Q: What does HSE06 give for MoZr2 [Fmmm]?
A: The calculated VBM–CBM gap is 0.00 eV.

Task: estimate the r2SCAN result for Y2Ta3Ge4 [P21/c].
Answer: Y 4d electron count per atom (filled states) 2.3, occupied Y 4d band center relative to the Fermi level -2.49 eV, Ta 5d electron count per atom (filled states) 4.1, occupied Ta 5d band center relative to the Fermi level -2.23 eV, Ge 4s electron count per atom (filled states) 1.3 and occupied Ge 4s band center relative to the Fermi level -9.29 eV

Q: What does r²SCAN+rVV10 give for B0.54C0.46 glass (1.868 g/cc) (remark: a learned potential made the glass)?
A: The κ_min (Cahill-Pohl, 300 K) is 1.7 W/(m·K), the κ_min (Cahill-Pohl, high-T limit) is 2.8 W/(m·K), the vL is 11.0 km/s and the transverse sound velocity vt is 6.31 km/s.

Task: estimate the rSCAN result for MgKRbCl4 [I4mm].
Answer: formation energy per atom -2.22 eV atom⁻¹

Task: estimate the r²SCAN+rVV10 result for P-31m Ta2N(11-2-1) on Fm-3m PbS(110).
Answer: minimum atom–atom distance between film and substrate 2.44 Å

Task: estimate the r²SCAN shifted to the HSE06 gap result for Pa2S5 [C2/c].
Answer: refractive index in the long-wavelength limit 3.52, ε∞ 12.4, n(589 nm) 4.52, long-wavelength birefringence 0.270, birefringence (λ = 589 nm) 0.546 and E_onset (direct absorption, α = 1/μm) 1.16 eV

Task: estimate the r²SCAN+rVV10 result for Sc4Sb3Te [Cmmm].
Answer: single-crystal elastic constant C44 31.3 GPa, single-crystal elastic constant C55 72.6 GPa and single-crystal elastic constant C66 31.3 GPa

Q: What does r2SCAN give for PtFe [Cm]?
A: The shortest Fe–Pt bond length is 2.58 Å and the smallest iron–iron separation d_min is 2.61 Å.

Task: estimate the r2SCAN result for Cu3Na3P2 [R-3m].
Answer: mean Bader basin volume V_Bader of Na 9.8 Å³, mean Bader basin volume V_Bader of Cu 17.6 Å³ and mean Bader basin volume V_Bader of P 32.0 Å³

Q: What does r²SCAN+rVV10 give for Sn2InAgSe6 [C2/c]?
A: The formation energy per atom is -0.36 eV atom⁻¹.

Task: estimate the r2SCAN result for v_Zn⁰ in Be2ZnSe3 [Cc] (under zinc-rich conditions).
Answer: defect formation energy (no ionic relaxation) 3.90 eV

Task: estimate the r2SCAN result for CdMg2P2 [P3m1].
Answer: hole effective mass mh* in the (001) plane 1.4 m_0 and effective mass of holes in the c direction 0.18 m_0

Task: estimate the r2SCAN result for Ni2LaBa [Amm2].
Answer: single-crystal elastic constant C11 50.8 GPa, single-crystal elastic constant C12 11.4 GPa, single-crystal elastic constant C13 14.3 GPa, single-crystal elastic constant C22 55.2 GPa, single-crystal elastic constant C23 14.0 GPa and single-crystal elastic constant C33 26.5 GPa

Task: estimate the LDA result for Th2GeN2 [I4/mmm] (compare: mixture).
Answer: V0 (LDA) 20.17 Å³/atom, E_f (LDA) -1.424 eV atom⁻¹ and highest LDA on-site magnetic moment 0.00 μB

Q: What does r²SCAN+rVV10 give for fcc Pt (100) deposited on pyrite-type RuSe2 (100)?
A: The minimum atom–atom distance between film and substrate is 2.31 Å and the interface dipole potential is 1.08 eV.

Q: What does PBEsol give for TiK2Cl6 [P-3m1]?
A: The formation energy per atom is -1.85 eV atom⁻¹.
When TiK2Cl6 (Fm-3m) is measured, the formation enthalpy is -1747 kJ/mol, or -2.012 eV/atom.